DFT results

With r2SCAN, we obtain for the (110) surface of UTi2O6 in C2/m (10.3 Å film) a largest single-site spin moment (m_max) of 1.658 Bohr magnetons.
With r2SCAN, we obtain for Ca6Al2Bi in Immm a number of interstitial electrons per formula unit of 0.31.
Calculations on Zr2Pt2GaSb in I-42d with r2SCAN yield a square of the largest thickness-shear coupling factor k of 0.3 %, a highest transverse thin-film piezoelectric coefficient e_31,f of 0.22 C/m² and a maximum piezoelectric energy-harvesting figure of merit (FOM) of 0.27 GPa.
Calculations on Fm-3m Cu(100) on I-42d CdSnP2(100) with r2SCAN+rVV10 (remark: this method failed a lab check: work of separation) yield a work of separation W_sep of 1.95 J/m^2.